PBEsol gives BiIn2RbI6 (R3, No. 146) a cell volume (hexagonal axes) of 1385 Å³ and a number of formula units Z of 3.
r2SCAN gives LaNiInH2 (Amm2) a volume of the unit cell of 443.7 Å³ and a number of formula units Z of 6.